## orthorhombic NbSe5 (Cmcm)
r2SCAN+D4 results
magnetic moment per formula unit: 0.00 μB

## MnMoO4 (P4/nbm)
LAK results
remark: not the ground state
magnetic moment per formula unit: 5.00 μB

## triclinic AgAl23Sn12Te12 (P1)
HSEsol results
magnetic moment per formula unit: 0.00 μB

## cubic MgZn3Te4 (P-43m)
r2SCAN+rVV10 results
magnetic moment per formula unit: 0.00 μB

## monoclinic CoNi2Pd (P2/m)
r2SCAN results
remark: another spin order may be lower
magnetic moment per formula unit: 3.75 μB

## orthorhombic Hf2ZrCrN2 (Amm2)
HSE06 results
remark: another spin order may be lower
magnetic moment per formula unit: 2.08 μB

## trigonal Cr2MnSb3 (P-3m1)
PBEsol results
remark: another spin order may be lower
magnetic moment per formula unit: 7.98 μB

## stannite CuZn2InS4
r2SCAN results
magnetic moment per formula unit: 0.00 μB

## tetragonal Sr2FeSnO6 (P4/mmm)
PBEsol results
remark: other calculations of this phase find no net moment
magnetic moment per formula unit: 3.44 μB

## tetragonal FeIr3 (P4/mmm)
r2SCAN results
magnetic moment per formula unit: 0.00 μB

## AuGa8 (I4/mmm)
PBEsol results
magnetic moment per formula unit: 0.00 μB

## cubic MnLi (Pm-3m)
r2SCAN results
remark: not the ground state
magnetic moment per formula unit: 4.15 μB

## cubic SrLaFeTiO6 (F-43m)
r2SCAN results
remark: other calculations of this phase find no net moment
magnetic moment per formula unit: 5.0 μB

## orthorhombic IrPSe (Pca21)
PBE results
magnetic moment per formula unit: 0.00 μB

## SrCa(CO3)2 (P-1)
r2SCAN results
magnetic moment per formula unit: 0.00 μB

## SrLa2Ru (Pnma)
r2SCAN results
magnetic moment per formula unit: 0.00 μB

## cubic LaCeSn6 (Fm-3m)
r2SCAN results
magnetic moment per formula unit: 1.1 μB

## rhombohedral Be3BC (R-3m)
r2SCAN results
magnetic moment per formula unit: 0.00 μB

## orthorhombic BeScAlO4 (Pnma)
PBEsol results
magnetic moment per formula unit: 0.00 μB

## orthorhombic gadolinium oxynitrate (Aem2)
r2SCAN+rVV10 results
magnetic moment per formula unit: 0.00 μB

## tetragonal Sr2VWO6 (P4/mmm)
r2SCAN results
magnetic moment per formula unit: 0.14 μB

## Ba2NbVS6 (C2/m)
r2SCAN results
magnetic moment per formula unit: 0.00 μB

## monoclinic Mn5VO8 (C2/m)
r2SCAN+U results
magnetic moment per formula unit: 4.00 μB

## orthorhombic BaAgScTe3 (Pnma)
r2SCAN results
magnetic moment per formula unit: 0.00 μB